According to r2SCAN meta-GGA, CaNiGeSi in Cmcm, no. 63 has a product of resistivity and electron mean free path along the least favourable axis of 20.5 ×10⁻¹⁶ Ω m².

At the r2SCAN meta-GGA level, ScHf3Al8 in R3m, no. 160 shows a product of resistivity and electron mean free path along the least favourable axis of 28.9 ×10⁻¹⁶ Ω m².

According to r2SCAN+rVV10, Sr2Pt2Bi in C2/c has a product of resistivity and electron mean free path along the least favourable axis of 40.0 ×10⁻¹⁶ Ω m².

According to r2SCAN meta-GGA, Ni2Pd2Pt5 in C2/m, no. 12 has a product of resistivity and electron mean free path along the least favourable axis of 12.5 ×10⁻¹⁶ Ω m² and a transport spin polarization P_t of 7 %.

At the r2SCAN meta-GGA level, Ta4AlB in P4/mcc shows a product of resistivity and electron mean free path along the least favourable axis of 23.2 ×10⁻¹⁶ Ω m².

According to r2SCAN meta-GGA, Y8CuSe4S3 in R-3m, no. 166 has a product of resistivity and electron mean free path along the least favourable axis of 26.4 ×10⁻¹⁶ Ω m².

At the r2SCAN meta-GGA level, Ag5In in Amm2 shows a product of resistivity and electron mean free path along the least favourable axis of 14.3 ×10⁻¹⁶ Ω m².

According to r2SCAN meta-GGA, TbNiGe in Pnma has a product of resistivity and electron mean free path along the least favourable axis of 21.9 ×10⁻¹⁶ Ω m².